{"formula": "Sn2MnKCl8", "sg": "P-1", "xc": "r2SCAN+U+rVV10", "net moment [μB/formula unit]": 4.00}
{"formula": "InMn6Sb", "sg": "P-6m2", "xc": "r2SCAN", "net moment [μB/formula unit]": 7.90}
{"formula": "WFeB2", "sg": "Pnma", "xc": "r2SCAN", "net moment [μB/formula unit]": 0.00}
{"formula": "B2 HgLi", "xc": "r2SCAN+rVV10", "net moment [μB/formula unit]": 0.00}
{"formula": "PdMnCs2F6", "sg": "Fm-3m", "xc": "r2SCAN+rVV10", "net moment [μB/formula unit]": 3.0}
{"formula": "VNa2KO3", "sg": "Pnma", "xc": "PBE+U", "net moment [μB/formula unit]": 0.00}
{"formula": "Sr4MnFeO6", "sg": "Cc", "xc": "r2SCAN", "remark": "another spin order may be lower", "net moment [μB/formula unit]": 1.00}
{"formula": "Ni12Co2TiZr", "sg": "I4/mmm", "xc": "LDA", "remark": "another spin order may be lower", "net moment [μB/formula unit]": 6.48}
{"formula": "Rb2W2O3(O2)4·3H2O", "sg": "P-1", "xc": "r2SCAN", "net moment [μB/formula unit]": 0.00}
{"formula": "Cu2SeBr", "sg": "R3m", "xc": "rev-vdW-DF2", "net moment [μB/formula unit]": 0.00}
{"formula": "In4Mn3Zn2Bi2Te8", "sg": "C2", "xc": "r2SCAN+rVV10", "net moment [μB/formula unit]": 0.00}
{"formula": "SnBiO2Br", "sg": "P4/mmm", "xc": "r2SCAN+rVV10", "net moment [μB/formula unit]": 0.00}
{"formula": "Sr2OTe", "sg": "P3121", "xc": "HSE06", "net moment [μB/formula unit]": 0.00}
{"formula": "Nb7B2", "sg": "Cmmm", "xc": "r2SCAN", "net moment [μB/formula unit]": 0.00}
{"formula": "Y2CH2", "sg": "P-3m1", "xc": "r2SCAN", "net moment [μB/formula unit]": 0.00}
{"formula": "Sn6CuTi10", "sg": "P-31m", "xc": "r2SCAN", "remark": "the magnetic order is undecided", "net moment [μB/formula unit]": 0.00}
{"formula": "SnTe2", "sg": "P-3m1", "xc": "r2SCAN", "net moment [μB/formula unit]": 0.00}
{"formula": "Sc2Cu2O5", "sg": "I41/amd", "xc": "r2SCAN+U", "net moment [μB/formula unit]": 0.00}
{"formula": "VNi2Ir", "sg": "P4/mmm", "xc": "PBEsol", "net moment [μB/formula unit]": 0.00}
{"formula": "AlLaSiS5", "sg": "Pbca", "xc": "r2SCAN+rVV10", "net moment [μB/formula unit]": 0.00}
{"formula": "Ti2HgB2F2", "sg": "P-3m1", "xc": "r2SCAN+rVV10", "net moment [μB/formula unit]": 0.00}
{"formula": "Cs9Cr2P4H5", "sg": "I4/mmm", "xc": "r2SCAN+rVV10", "net moment [μB/formula unit]": 0.00}
{"formula": "Ga2Ag2SeS3", "sg": "C2", "xc": "HSE06", "net moment [μB/formula unit]": 0.00}
{"formula": "NiRhSrBaO6", "sg": "F-43m", "xc": "HSE06", "remark": "another spin order may be lower", "net moment [μB/formula unit]": 5.0}